Calculated properties

Compound & Symmetry & Case & Functional & Defect formation enthalpy ΔH$_{f}$ [eV] \\
\hline
monoclinic Sr$_{2}$Ga$_{2}$Ge & C2/m, monoclinic & neutral V$_\text{Ge}$, 30-atom supercell, referenced to the pure elements & GGA-PBEsol & 2.02 \\